First-principles data

Crystal & Symmetry & Functional & Result \\
\hline
Mn1 Pd9 Zn2 & P4/mmm, No. 123 & DFT (r2SCAN) & single-crystal elastic constant C11 197 GPa; single-crystal elastic constant C12 151 GPa; single-crystal elastic constant C13 153 GPa; single-crystal elastic constant C33 198 GPa; single-crystal elastic constant C44 71.0 GPa; single-crystal elastic constant C66 69.0 GPa \\
C$_{3}$H$_{6}$KNO$_{5}$ & P2$_{1}$/c, No. 14 & r²SCAN+rVV10 & single-crystal elastic constant C11 74.9 GPa; single-crystal elastic constant C12 19.3 GPa; single-crystal elastic constant C13 16.0 GPa; single-crystal elastic constant C22 27.7 GPa; single-crystal elastic constant C23 21.4 GPa; single-crystal elastic constant C33 35.7 GPa \\
Fe3Pd3Pt2 & Pmmm & DFT (r2SCAN) & single-crystal elastic constant C44 99.8 GPa; single-crystal elastic constant C55 104 GPa; single-crystal elastic constant C66 114 GPa \\
hexagonal Y(OH)$_{3}$ & P6$_{3}$/m, No. 176 & DFT (r2SCAN) & single-crystal elastic constant C11 116 GPa; single-crystal elastic constant C12 47.9 GPa; single-crystal elastic constant C13 63.2 GPa; single-crystal elastic constant C33 184 GPa; single-crystal elastic constant C44 31.6 GPa \\
Ag1 Bi1 O2 & P2$_{1}$/m, No. 11 & r²SCAN+rVV10 & single-crystal elastic constant C46 -12.7 GPa \\
Au1 Co2 Ti2 & P4/mbm, No. 127 & DFT (r2SCAN) & single-crystal elastic constant C11 275 GPa; single-crystal elastic constant C12 146 GPa; single-crystal elastic constant C13 105 GPa; single-crystal elastic constant C33 224 GPa; single-crystal elastic constant C44 75.5 GPa; single-crystal elastic constant C66 95.2 GPa \\
C12H22CoN4O6 & P-1 & r²SCAN+rVV10 & single-crystal elastic constant C45 -3.1 GPa; single-crystal elastic constant C46 -2.1 GPa; single-crystal elastic constant C56 0.5 GPa \\
Cu1 Ni2 Pt2 & Immm, No. 71 & DFT (r2SCAN) & single-crystal elastic constant C11 332 GPa; single-crystal elastic constant C12 189 GPa; single-crystal elastic constant C13 148 GPa; single-crystal elastic constant C22 251 GPa; single-crystal elastic constant C23 196 GPa; single-crystal elastic constant C33 346 GPa \\
B1 Ga1 H3 K1 O10 P2 & C2/c, No. 15 & DFT (r2SCAN) & single-crystal elastic constant C44 51.5 GPa; single-crystal elastic constant C55 40.6 GPa; single-crystal elastic constant C66 41.1 GPa; single-crystal elastic constant C15 -1.5 GPa; single-crystal elastic constant C25 -21.5 GPa; single-crystal elastic constant C35 -17.5 GPa \\
Ge1 N1 O2 & Pm, No. 6 & r²SCAN+rVV10 & single-crystal elastic constant C44 6.3 GPa; single-crystal elastic constant C55 10.7 GPa; single-crystal elastic constant C66 14.5 GPa; single-crystal elastic constant C15 1.5 GPa; single-crystal elastic constant C25 3.3 GPa; single-crystal elastic constant C35 -2.1 GPa \\
Cs2 N12 Zn1 & Pca2$_{1}$, No. 29 & DFT (r2SCAN) & single-crystal elastic constant C11 22.4 GPa; single-crystal elastic constant C12 11.7 GPa; single-crystal elastic constant C13 8.2 GPa; single-crystal elastic constant C22 26.4 GPa; single-crystal elastic constant C23 14.6 GPa; single-crystal elastic constant C33 13.4 GPa \\
Ca3RhGa3Ge2 & P-62m & DFT (r2SCAN) & single-crystal elastic constant C11 105 GPa; single-crystal elastic constant C12 46.4 GPa; single-crystal elastic constant C13 48.7 GPa; single-crystal elastic constant C33 140 GPa; single-crystal elastic constant C44 58.6 GPa \\
IrNb3S8 & C2/c & r²SCAN+rVV10 & single-crystal elastic constant C44 12.9 GPa; single-crystal elastic constant C55 15.6 GPa; single-crystal elastic constant C66 60.9 GPa; single-crystal elastic constant C15 -7.1 GPa; single-crystal elastic constant C25 5.3 GPa; single-crystal elastic constant C35 0.0 GPa \\
Al1 Au2 Mg8 & Imm2, No. 44 & DFT (r2SCAN) & single-crystal elastic constant C44 46.3 GPa; single-crystal elastic constant C55 20.7 GPa; single-crystal elastic constant C66 56.6 GPa \\
ordered ZnSn$_{0.5}$Ge$_{0.5}$N$_{2}$ & Pmn2$_{1}$, No. 31 & DFT (r2SCAN) & single-crystal elastic constant C11 311 GPa; single-crystal elastic constant C12 118 GPa; single-crystal elastic constant C13 89.2 GPa; single-crystal elastic constant C22 283 GPa; single-crystal elastic constant C23 93.4 GPa; single-crystal elastic constant C33 329 GPa \\
Cu1 Mn1 S4 V1 & Imma, No. 74 & DFT (r2SCAN) & single-crystal elastic constant C44 47.2 GPa; single-crystal elastic constant C55 45.7 GPa; single-crystal elastic constant C66 32.5 GPa \\